First-principles data

r2SCAN+rVV10 predicts that TaCoRuAl5 in Pmm2 has a DOS within ~0.2 eV of EF of 0.251 states/eV per atom.
r2SCAN+rVV10 predicts that CdIn6Sb4Se4 in F-43m has a modulus of rigidity of 17 GPa and a Young's modulus E of 44 GPa.
r²SCAN predicts that CaCuSF in P4/nmm has an elastic stiffness C11 of 163 GPa, an elastic stiffness C12 of 38.6 GPa, an elastic stiffness C13 of 57.4 GPa, an elastic stiffness C33 of 116 GPa, an elastic stiffness C44 of 41.4 GPa and an elastic stiffness C66 of 30.7 GPa.
HSE06+SOC gives free holes in ScInSe2 in R3m a S (600 K, doping 1e+18 cm⁻³) of 199 uV/K, a S (600 K, doping 1e+19 cm⁻³) of 218 uV/K and a S (600 K, doping 1e+20 cm⁻³) of 76 uV/K.
PBEsol+DMFT gives MoSeTe in P-3m1 a largest persistent d-electron local moment in the paramagnet of 0.000 μB and a largest instantaneous d-shell moment m_inst of 1.772 μB.
r²SCAN gives RaTc2P2 in I4/mmm a principal EFG component Vzz at the P site of -0.44 ×10²¹ V/m² and an EFG asymmetry parameter η at the P site of 0.00.
a thermal average over PBEsol's bands (fitted to HSE06's) predicts that ordered ZnSe0.5S0.5 in P-4m2 has an electron conductivity effective mass (HSE06) of 0.178 m_0.
r²SCAN gives Nd4Ni7In8 in Cmmm (remark: 4f moments left out) a magnetic moment of 0.00 μB per atom.
MACE-MPA-0 (machine-learned potential) gives black orthorhombic cesium lead iodide (-0.5% biaxial strain in the (001) plane) a softest optical mode frequency at q = 0 (negative if unstable) of 14.79 cm⁻¹.
r²SCAN gives ScZnAlSn in Pmmm (remark: metallic, and in good metals electrons carry most of the heat) a B/G ratio of 1.72, a longitudinal wave velocity of 4.99 km/s, a transverse sound velocity of 2.85 km/s, an average acoustic velocity of 3.17 km/s, a T_Debye of 356 K and a lower limit of lattice thermal conductivity of 0.85 W/(m K).
HSE06 gives Dy5Rh2O12 in C2/m (remark: 4f moments left out) a highest Rh on-site moment magnitude within atom-centered spheres of 0.74 μB and a highest O on-site moment magnitude within atom-centered spheres of 0.28 μB.
r²SCAN gives SrTmCuSe3 in Cmcm a mean Bader basin volume V_Bader of Sr of 19.4 Å3, a mean Bader basin volume V_Bader of Tm of 14.8 Å3, a mean Bader basin volume V_Bader of Cu of 14.2 Å3 and a mean Bader basin volume V_Bader of Se of 31.8 Å3.
r2SCAN+rVV10 predicts that La2HBr3 in C2/m has a Br 4p orbital occupancy per atom of 5.3 and a band center ε_4p − E_VBM of occupied Br states of -5.18 eV.
r²SCAN predicts that InSbO4 in P21/c has a me* (DOS) of 0.22 m_0, a NC (300 K) of 2.6e+18 per cm³, an energy offset of the second conduction band from the first of 3.11 eV, an effective mass of a hole (m*h) of 6.7 m_0, a m*_DOS,h of 6.1 m_0 and an effective density of states at the valence band edge at 300 K of 3.8e+20 per cm³.
r²SCAN predicts that Zr3IrGa5 in P-62m has a λ at the reflectance dip of 420 nm and a reflectance at the dip of 49 %.
r2SCAN+U predicts that a neutral O vacancy (V_O) in CrVO4-type titanium(III) phosphate (site 8f at 0 0.24 0.05, O-rich) has a change in net magnetisation of 0.0 μB.